DFT-HSE06 gives copper germanium sulphide [Imm2] a volume of the unit cell (Z = 2) of 223.7 Å³.